triclinic Ba2P2TeO9 (P-1) | DFT-r2SCAN | cell volume per atom 15 A^3/atom